First-principles data

- MgPt2Cu (space group P4/mmm): DFT-r2SCAN D(EF) 0.41 per eV per atom
- AgHf4Si4 (space group C2/m): DFT-r2SCAN D(EF) 0.33 per eV per atom
- Ga5PtHf (space group P4/mmm): DFT-r2SCAN D(EF) 0.36 per eV per atom
- LaCoGa (space group Pnma): DFT-r2SCAN D(EF) 0.59 per eV per atom
- ZrScY2Sb4 (space group P2/m): r²SCAN+rVV10 D(EF) 0.29 per eV per atom
- Sc2La2Si2O (space group I4/mmm): DFT-r2SCAN D(EF) 0.41 per eV per atom
- Hf2Zr4Sn3C3 (space group C2/c): DFT-r2SCAN D(EF) 0.37 per eV per atom
- Re24Hf5 (space group I-43m): DFT-r2SCAN D(EF) 0.78 per eV per atom
- beta-antimony telluride: r²SCAN+rVV10 D(EF) 0.28 per eV per atom
- La4GeAsN (space group Cmcm): r²SCAN+rVV10 D(EF) 0.53 per eV per atom
- GaZn7 (space group I4/mmm): DFT-r2SCAN D(EF) 0.28 per eV per atom
- Al6Fe6Ca (space group Immm): DFT-r2SCAN D(EF) 0.45 per eV per atom
- Zr4V2Zn3C3 (space group C2/c): DFT-r2SCAN D(EF) 0.47 per eV per atom
- SnCdAg2Se4 (space group Pm): r²SCAN+rVV10 D(EF) 0.047 per eV per atom
- ZrNb2Al4 (space group I4/mmm): DFT-r2SCAN D(EF) 0.20 per eV per atom
- LuPdGa2 (space group Cmcm): DFT-r2SCAN D(EF) 0.34 per eV per atom